CaSc4Rh5 (101) surface in P4/mmm, ScRh-terminated, with ScRh and CaRh beneath by DFT (r2SCAN) → surface energy γ 2.00 J/m^2
TiNb3Re2B4 (112) surface in Pmm2 by DFT (r2SCAN) → surface energy γ 2.79 J/m^2